Calculated properties

When Cu$_2$KSe$_2$ in I4/mmm is calculated with r2SCAN+rVV10, from the optical spectrum, the Drude plasma frequency is 2.68 eV.
We ran PBEsol+DMFT at 600 K, paramagnetic on MnBaO$_2$ in P3$_1$21 (double counting: following, kelvin: 600) and found that its E$_g$ (DMFT, paramagnetic) is 2.5 eV, its largest long-lived local moment along one axis in paramagnetic DMFT is 4.7 Bohr magnetons and its max. local √⟨m_z²⟩ (DMFT) is 4.77 Bohr magnetons.